Computed values

Within the study of a defect in DD-RSH-CAM (with r²SCAN's lattice and size correction), interstitial hydrogen in K2PtAs2 in Cmcm, orthorhombic is found to have a depth of the defect donor level below the conduction band edge (DD-RSH-CAM functional) of 0.73 eV, a defect acceptor ionization energy EA − EV from DD-RSH-CAM of 0.80 eV, a min(ET − EV, EC − ET) for the deepest defect level in DD-RSH-CAM of 0.73 eV and a DD-RSH-CAM formation energy of H_i⁺ at the VBM referenced to H2 gas of 0.67 eV.
A tellurium vacancy in Na2CdTe2 in Ibam, orthorhombic was studied in the study of a defect in DD-RSH-CAM (with r²SCAN+rVV10's lattice and size correction), where its depth of the defect donor level below the conduction band edge (DD-RSH-CAM functional) equals 1.66 eV and its ΔE between deepest V_anion level and nearest band edge (DD-RSH-CAM) equals 1.15 eV.